Crystal  Space group  System  Method  Remark  Result  observed
Pt3Cr  I4/mmm  ferromagnetic  MVS  -  electronic DOS in a window of about ±0.4 eV centered on the Fermi energy 1.134 states/eV per atom; near-EF spin polarization 43.10 %; largest on-site spin moment 3.278 Bohr magnetons  Pt3Cr (Pm-3m): ordered moment 2.22 μB (for Cr, 300 K, ordered alloy)
amorphous Si2N2O  -  La(Si), averaged over sites, EF = E_VBM, chemical potentials from dhcp La and bulk Si  r2SCAN meta-GGA  the same calculation in HSE06 failed its lab check in oxides; a learned potential made the glass  E_form for charge state 0 0.80 eV; E_form for charge state -1 1.18 eV  -
Fe3CoBi4O12  P1  -  r2SCAN meta-GGA  -  Curie temp. 644 K; MFA critical temperature Tc 889 K; Curie–Weiss temperature -869 K; spin-wave bandwidth 123 meV  -
(101) Ti2GdO5 surface  Pbam  terminated by Ti over GdO2, pattern: 2 of 2 that end so, from the bulk band edges  r2SCAN+U  -  surface electron affinity χ 2.37 eV  -
Heusler GaNbNi2  Fm-3m  -  r2SCAN meta-GGA  -  peak center of the strongest Raman line 129 cm-1  -
MnLa2O4  I4/mmm  -  AM05  doubtful: it includes the strain energy of another functional's geometry  formation energy -2.70 eV/atom  -
GeSe2  C2/c  -  r2SCAN+rVV10  -  compression modulus 16 GPa  -
AlZnCa2  P4/mmm  -  r2SCAN meta-GGA  -  Zn quadrupolar coupling magnitude 3.67 MHz; highest-frequency Zn NQR line 1.10 MHz; electric field gradient (EFG) Vzz at aluminum nuclei -1.42 ×10²¹ V/m²; quadrupole asymmetry parameter for aluminum 0.00; Al quadrupolar coupling magnitude 5.04 MHz; highest-frequency Al NQR line 1.51 MHz  -
(11-20) SnPdSe2 surface  R-3m  slab thickness = 7.9 Å  SCAN+rVV10  doubtful: it includes the strain energy of another functional's geometry  E_surf 0.58 J/m^2  -
In3Pd12Mg  P4/mmm  -  r2SCAN meta-GGA  -  absorptive part of the interband relative permittivity at 3 eV 9.5; absorptive part of the interband relative permittivity at 5 eV 5.0  -
β-AlGaO3/β-Al0.25In0.25Ga1.5O3 on β-Ga2O3(−201)  -  -  a dielectric-dependent hybrid + spin-orbit coupling  -  Ec(β-Al0.25In0.25Ga1.5O3) - Ec(β-AlGaO3) -0.700 eV; calculated band gap Eg of β-AlGaO3 6.054 eV; calculated band gap Eg of β-Al0.25In0.25Ga1.5O3 5.051 eV  -
Ga4Zn3NiSr2  P-4m2  -  r2SCAN meta-GGA  -  unscreened plasma energy of the conduction electrons 5.36 eV; lowest bare plasma energy over all polarisations 3.85 eV; lowest bulk plasmon energy 12.43 eV; localised surface plasmon Q factor (−ε1/ε2) for 633 nm light 0.77; solar-weighted absorptance of an optically thick sample 34 %; fraction of daylight transmitted by a 10-nm-thick film 33 %  -
Ti4Zr2C3As3  C2/c  -  r2SCAN meta-GGA  -  electric field gradient (EFG) Vzz at zirconium nuclei -2.75 ×10²¹ V/m²; quadrupole asymmetry parameter for zirconium 0.19; Zr quadrupolar coupling magnitude 11.7 MHz; highest-frequency Zr NQR line 3.49 MHz  -
MnNiMg14O16  P4/mmm  at 600 kelvin  r2SCAN+U  -  median mean free path Λ of thermal energy carriers 67 nm; median phonon group velocity (heat-carrying modes) 5.8 km/s; median τ of heat-carrying phonons 12 ps  -
amorphous IGO (In:Ga = 70:30)  -  -  r2SCAN+rVV10  a learned potential made the glass  minimum thermal conductivity κ_min at 300 K from the Cahill model 0.91 W m⁻¹ K⁻¹; high-temperature k_min from the Cahill model 1.0 W m⁻¹ K⁻¹; longitudinal wave velocity 5.01 km/s; shear wave speed 2.51 km/s  -
amorphous Si26.5Zr7.6La6O24.5N35.3  -  -  r2SCAN+rVV10  a learned potential made the glass  vibrational specific heat (harmonic, T = 500 K) 0.645 J/g·K; vibrational specific heat (harmonic, T = 600 K) 0.681 J/g·K  -
RbLaW2O8  C2/m  Rb on La's site  r2SCAN with HSE06 band edges  further charges may be stable  emission linewidth at 300 K for electron capture by the -1 charge state 0.73 eV  -
Sr4SbAs  P4/mmm  -  PET-OMat-S (machine-learned potential)  -  frequency of the lowest Γ-point optical mode (negative values denote imaginary frequencies) 53.02 cm-1  -
Rh2LaSrO6  Imm2  -  r2SCAN meta-GGA  -  average Sr Bader charge 1.62 e; average La Bader charge 2.16 e; average Rh Bader charge 1.48 e; average O Bader charge -1.12 e  -
Ca4SbAsI2  P2/m  -  r2SCAN+rVV10  -  Ca–As nearest-neighbor distance 2.92 angstrom; Ca–Sb nearest-neighbor distance 3.03 angstrom; Ca–I nearest-neighbor distance 3.36 angstrom  -
ZnRb3Br5  Pnma  -  r2SCAN+rVV10  -  Rb a-axis RMS displacement at 298 K 0.188 angstrom; b-axis RMS displacement of Rb at 298 K 0.162 angstrom; square root of the c-axis mean-square displacement (MSD) of Rb at 298 K 0.184 angstrom; Zn a-axis RMS displacement at 298 K 0.152 angstrom; b-axis RMS displacement of Zn at 298 K 0.141 angstrom; square root of the c-axis mean-square displacement (MSD) of Zn at 298 K 0.156 angstrom  -
Mg2PbSe2Te  Immm  +2.25% [001] uniaxial strain  MACE-MPA-0 (machine-learned potential)  -  cell volume per atom 26.4 Å3/atom  -
Ca2RhIrZn  Imm2  -  r2SCAN meta-GGA  -  average Ca Bader charge 1.34 e; average Rh Bader charge -1.14 e; average Ir Bader charge -1.51 e; average Zn Bader charge -0.03 e  -
In5Co2Zr2Sc2  P2/m  -  r2SCAN meta-GGA  -  single-crystal elastic constant C44 58.3 GPa; single-crystal elastic constant C55 37.8 GPa; single-crystal elastic constant C66 63.9 GPa; single-crystal elastic constant C15 -12.3 GPa; single-crystal elastic constant C25 -2.4 GPa; single-crystal elastic constant C35 7.5 GPa  -
La3Pt4As2  C2/m  -  r2SCAN meta-GGA  -  compression modulus 113 GPa  -
Hf2NiS4  C2/m  -  r2SCAN meta-GGA  -  formation energy -1.44 eV/atom  -
Ga8SbAs7  F-43m  at 600 K  r2SCAN meta-GGA  -  median mean free path Λ of thermal energy carriers 110 nm; median phonon group velocity (heat-carrying modes) 2.5 km/s; median τ of heat-carrying phonons 37 ps  -
amorphous Hf25.9Al14.6O31.6N28  -  -  r2SCAN+rVV10  a learned potential made the glass; this method failed its lab check; its conductivities tend to be low  κAF(600 K) 0.945 W m⁻¹ K⁻¹  -
Sn4Ca12NaSbTe18  P4mm  -  HSE06 hybrid DFT  -  calculated bandgap energy 0.86 eV  -
WGd6O12  R-3  -  r2SCAN meta-GGA  -  electron DOS effective mass 14 m_e; CB effective density of states at 300 K 1.3e+21 cm⁻³; separation between the lowest conduction band and the next one of the same spin 0.06 eV; hole mass 5.6 m_e; hole DOS mass mdh 15 m_e; valence-band effective DOS at 300 K 1.5e+21 cm⁻³  -
TaCr2Mn  F-43m  -  PET-OMat-S (machine-learned potential)  -  cell volume per atom 13.0 Å3/atom  -
ScAuCaTe3  P2_1/m  -  HSE06 hybrid DFT  -  calculated bandgap energy 0.53 eV  -